- triclinic Fe11O12(010) surface (space group P-1), on: anion: r²SCAN+U anion-site hydrogen adsorption energy ΔE_ads -0.18 eV
- orthorhombic iron dititanate(110) surface (space group Cmcm): r²SCAN+U anion-site hydrogen adsorption energy ΔE_ads 0.21 eV